Computed values

We ran r²SCAN on V4Al in Immm and found that its density is 5.44 g cm⁻³, its formation energy with respect to competing phases is 12 meV/atom, its cohesive energy (E_coh) is 4.67 eV per atom and its DOS at the Fermi level is 0.73 per eV per atom.